DFT results

Q: What does AM05 give for MoNiSi [F-43m, no. 216] (remark: another spin order may be lower)?
A: The magnetic moment is 1.23 μB/formula unit.